Calculated properties

Formula	Space group	Functional	Remark	Magnetic moment [μB/formula unit]
Ca1 O8 V2 Zn3	R-3m	SOGGA	another spin order may be lower	2.00
As2 Be1 Po1 Sn1 Zn1	P3m1	r²SCAN+rVV10	-	0.00
Fe1 Ti1	Pm-3m	MS2	-	0.00
Mn1 O2 Sr2 Te2 Zn1	Cm	LDA+U	-	0.00
Al2 Co4 Cu1 Ru1	Cmmm	DFT (LDA)	another spin order may be lower	2.59
N2 P1 U2	P-3m1	optPBE-vdW	-	1.38
Ba32Y15CuO48F16	Cm	DFT-r2SCAN	-	2.00
Li4ReO4	I4/m	DFT-PBE	-	0.20
Nb10 O40 Pd1 Sr8 Tl4 U1	P4/m	r²SCANh	-	0.00
Co2 Fe2 Ni1	R3m	DFT-PBE	another spin order may be lower	9.00
Al1 Lu3 O6	R-3	DFT-r2SCAN	-	0.00
C15H15Hf	P6_3/m	r²SCAN+rVV10	-	1.00
Cs7 F11 V2	I4/mmm	r²SCAN+U	-	0.00
NaRuF6	R-3	DFT-PBEsol	doubtful: it relaxed to a cell whose proportions differ from the given one's by over 8%; other calculations of this phase find no net moment	3.00
Ag2 Mn1 Pd9	P4/mmm	DFT-r2SCAN	-	6.26
Al1 Cu1 Ge1 S4	I-4	DFT-HSE06	-	0.00